First-principles data

BaZrV2O8 (P-3m1) / HSE / calculated band gap: 4.6 eV
monoclinic Fe2Ni8Sn (C2/m, No. 12) / HSE / calculated band gap: 0.0 eV
LaAgSi (P63/mmc) / HSE / calculated band gap: 0.0 eV
rhombohedral O9Sc4Sr3 (R32, No. 155) / an optimally tuned hybrid with spin-orbit coupling / calculated band gap: 5.9 eV
triclinic Br2NbTe2 (P-1, No. 2), +1.5% equibiaxial strain in (001) / M06-HF / calculated band gap: 5.9 eV
orthorhombic F2OTe (Pca21, No. 29) / DD-RSH-CAM / calculated band gap: 6.4 eV
hexagonal SV (P-6m2, No. 187) / HSE / calculated band gap: 0.0 eV
rhombohedral Cr6PdS8 (R-3, No. 148) / HSE / calculated band gap: 0.6 eV
rhombohedral Ge4Ti6Zr (R-3m, No. 166) / vdW-DF2 / calculated band gap: 0.0 eV
monoclinic Ca2O6TiV (C2/m, No. 12) / HSE / calculated band gap: 2.2 eV
NixZn1−xO (x = 0.75) (Fm-3m, No. 225), randomly mixed alloy / HSE / calculated band gap: 3.6 eV
tetragonal V5Zr4 (I4/mmm, No. 139), collinear AFM, moments changing sign from one (001) plane to the next / GGA-PBEsol / calculated band gap: 0.0 eV